PET-OMAD-S (machine-learned potential) run on MgHfIr2 in Fm-3m finished: cell volume (16 atoms) = 252.4 Å³
DFT-r2SCAN run on As3NRu2 in Pm, no. 6 finished: volume of the unit cell = 89.06 Å³, number of atoms in the cell = 6
DFT-PBEsol run on ζ-C3V4 finished: unit-cell volume (hexagonal axes, 21 atoms) = 200.1 Å³
DFT-r2SCAN run on Rb10Pt9S14 in P63/mmc finished: conventional cell volume (66 atoms) = 1805 Å³, volume per atom = 27.35 Å³
DFT-HSE06 run on AlTaW in Fmm2, no. 42 finished: cell volume V (Z = 12) = 589.9 Å³
DFT-PBEsol run on Ba3SeTe2 in P-6m2, no. 187 finished: unit-cell volume = 237.7 Å³, number of atoms in the cell = 6
DFT-r2SCAN run on LaCmAu2 in P21/m, no. 11 finished: cell volume V = 211.4 Å³, number of atoms in the cell = 8
PET-MAD-S 1.6 (machine-learned potential) run on Mg2NY6 in Fm-3m, no. 225 finished: volume of the unit cell (Z = 4) = 953.3 Å³
GAM run on CaO3Ta in Imma, no. 74 finished: unit cell volume (20 atoms) = 254.3 Å³
rVV10 run on PtS4Te in P-1, no. 2 finished: conventional cell volume (6 atoms) = 135.3 Å³, volume per atom = 22.56 Å³
PET-MAD-S 1.6+D3(BJ) (machine-learned potential) run on Na2Rb2Te4Ti in C222, no. 21 finished: cell volume V (18 atoms) = 695.6 Å³, volume per atom = 38.65 Å³
r²SCAN+rVV10 run on O4SiSn in Cmmm, no. 65 finished: unit-cell volume = 118.0 Å³, number of formula units Z = 2, volume per atom = 9.832 Å³
r²SCAN+rVV10 run on AlIPo in Pnma, no. 62 finished: volume of the unit cell = 447.2 Å³, number of atoms in the cell = 12
DFT-r2SCAN run on Hf2Zr3In in Pmc21 finished: conventional cell volume (Z = 2) = 272.8 Å³
DFT-PBEsol run on Ag2As2BaCa in P-3m1, no. 164 finished: cell volume V = 144.3 Å³, number of formula units Z = 1, volume per atom = 24.05 Å³
DFT-PBEsol run on CFeRuTe in Pmn21, no. 31 finished: unit cell volume = 117.4 Å³, number of atoms in the cell = 8, volume per atom = 14.67 Å³